Computed values

* LiHfAu4 (C2/m): r2SCAN with the coupling to phonons r2SCAN Sommerfeld coefficient 6.88 mJ/(mol K²)